First-principles data

When rhombohedral NaSbTe$_{2}$ [R3m] is calculated with DFT (PBEsol), the ΔE$_{f}$ is -0.42 eV atom⁻¹.
We ran r2SCAN meta-GGA on orthorhombic KPu$_{2}$O$_{7}$ [Cmmm] and found that its ΔE$_{f}$ is -2.37 eV atom⁻¹.
We ran r2SCAN meta-GGA on V2Rh3Ge [Cmmm] and found that its ΔE$_{f}$ is -0.45 eV atom⁻¹.
We ran AM05 on hexagonal SrGa$_{5}$ [P6/mmm] (remark: doubtful: it includes the strain energy of another functional's geometry) and found that its ΔE$_{f}$ is -0.29 eV atom⁻¹.
We ran r²SCAN+U on tetragonal MnO$_{2}$ [P4$_{2}$/m] and found that its ΔE$_{f}$ is -1.81 eV atom⁻¹. Experimentally, MnO2 (pyrolusite, P42/mnm) has a formation enthalpy of -520 kJ/mol (298 K).
When monoclinic VRu$_{3}$Ir [P2$_{1}$/m] is calculated with r2SCAN meta-GGA, the ΔE$_{f}$ is -0.17 eV atom⁻¹.
We ran MACE-MPA-0 (machine-learned potential) on tetragonal MgScGa$_{2}$ [P4/mmm] and found that its ΔE$_{f}$ is -0.46 eV atom⁻¹.
When Rb3Au3Zn4 [P21/m] is calculated with r2SCAN meta-GGA, the ΔE$_{f}$ is -0.24 eV atom⁻¹.
We ran r²SCAN+rVV10 on trigonal Tl$_{2}$TcCl$_{6}$ [P$\bar{3}$m1] and found that its ΔE$_{f}$ is -1.21 eV atom⁻¹.
We ran r²SCAN+rVV10 on orthorhombic Fr$_{2}$CrVS$_{4}$ [Fddd] and found that its ΔE$_{f}$ is -1.22 eV atom⁻¹.
When Na2PtF6 [Fm-3m] is calculated with r2SCAN meta-GGA, the ΔE$_{f}$ is -2.19 eV atom⁻¹.
We ran r²SCANh on monoclinic Na$_{11}$AgBiNb$_{3}$O$_{16}$ [Cm] and found that its ΔE$_{f}$ is -2.10 eV atom⁻¹.